tetragonal Ta-Rh-Pd compound TaRhPd₂ [P4/mmm] / r2SCAN / unscreened Drude ħω_p: 3.04 eV / minimum Drude plasma frequency over polarization directions: 2.95 eV / lowest plasmon energy ħω_pl: 9.47 eV / solar absorptance of an opaque sample: 41 % / luminous transmittance T_lum for a 10 nm thin film: 9 % / spectral width of the hyperbolic regime: 0.00 eV
monoclinic La₂AgC₂ (lanthanum silver carbide) [C2/c] / r2SCAN / unscreened Drude ħω_p: 2.44 eV / minimum Drude plasma frequency over polarization directions: 1.78 eV / lowest plasmon energy ħω_pl: 12.32 eV / −ε′/ε″ (633 nm): 0.09 / solar absorptance of an opaque sample: 52 % / luminous transmittance T_lum for a 10 nm thin film: 42 %
orthorhombic Nb-In compound Nb₅In [Cmmm] / r2SCAN / unscreened Drude ħω_p: 4.27 eV / minimum Drude plasma frequency over polarization directions: 3.78 eV / lowest plasmon energy ħω_pl: 19.69 eV / −ε′/ε″ (633 nm): 0.21 / solar absorptance of an opaque sample: 37 % / luminous transmittance T_lum for a 10 nm thin film: 19 %
tetragonal Zr-Pd-In compound Zr₃Pd₁₂In [P4/mmm] / r2SCAN / unscreened Drude ħω_p: 2.61 eV / minimum Drude plasma frequency over polarization directions: 2.09 eV / lowest plasmon energy ħω_pl: 9.30 eV / solar absorptance of an opaque sample: 43 % / luminous transmittance T_lum for a 10 nm thin film: 9 % / spectral width of the hyperbolic regime: 0.00 eV
MnNiIrAl [F-43m] / r2SCAN / unscreened Drude ħω_p: 5.10 eV / lowest plasmon energy ħω_pl: 19.39 eV / −ε′/ε″ (633 nm): 0.09 / solar absorptance of an opaque sample: 45 % / luminous transmittance T_lum for a 10 nm thin film: 28 % / average interband contribution to Im(ε) in the 800–2500 nm range: 22
tetragonal Ta-Ni-Ga compound TaNi₉Ga₂ [P4/mmm] / r2SCAN / unscreened Drude ħω_p: 2.51 eV / minimum Drude plasma frequency over polarization directions: 2.23 eV / lowest plasmon energy ħω_pl: 17.62 eV / −ε′/ε″ (633 nm): 0.43 / solar absorptance of an opaque sample: 35 % / luminous transmittance T_lum for a 10 nm thin film: 19 %
YNi2In2 [P4/nmm] / r2SCAN / unscreened Drude ħω_p: 4.78 eV / minimum Drude plasma frequency over polarization directions: 3.81 eV / lowest plasmon energy ħω_pl: 12.20 eV / −ε′/ε″ (633 nm): 0.60 / solar absorptance of an opaque sample: 38 % / luminous transmittance T_lum for a 10 nm thin film: 40 %
trigonal Pd-Au-In compound PdAuIn₂ [P3̄m1] / r2SCAN / unscreened Drude ħω_p: 7.57 eV / minimum Drude plasma frequency over polarization directions: 5.72 eV / lowest plasmon energy ħω_pl: 9.00 eV / −ε′/ε″ (633 nm): 1.4 / solar absorptance of an opaque sample: 25 % / luminous transmittance T_lum for a 10 nm thin film: 38 %
tetragonal Mg-Rh-Cu compound Mg₅RhCu₄ [P4/mmm] / r2SCAN / unscreened Drude ħω_p: 6.51 eV / minimum Drude plasma frequency over polarization directions: 5.53 eV / lowest plasmon energy ħω_pl: 14.13 eV / −ε′/ε″ (633 nm): 1.3 / solar absorptance of an opaque sample: 21 % / luminous transmittance T_lum for a 10 nm thin film: 27 %
cubic Ce-Pt compound CePt₃ [Pm3̄m] / r2SCAN / unscreened Drude ħω_p: 1.09 eV / lowest plasmon energy ħω_pl: 13.48 eV / solar absorptance of an opaque sample: 46 % / luminous transmittance T_lum for a 10 nm thin film: 13 % / average interband contribution to Im(ε) in the 800–2500 nm range: 29
orthorhombic Fe [Cmcm] / r2SCAN / unscreened Drude ħω_p: 7.12 eV / minimum Drude plasma frequency over polarization directions: 7.00 eV / −ε′/ε″ (633 nm): 0.04 / solar absorptance of an opaque sample: 36 % / luminous transmittance T_lum for a 10 nm thin film: 22 %; vs experimental value: Fe (Im-3m): plasma energy 4.1 eV
cubic Fe₃RhO (iron rhodium oxide) [Pm3̄m] / r2SCAN / unscreened Drude ħω_p: 3.56 eV / lowest plasmon energy ħω_pl: 7.74 eV / solar absorptance of an opaque sample: 41 % / luminous transmittance T_lum for a 10 nm thin film: 20 % / average interband contribution to Im(ε) in the 800–2500 nm range: 38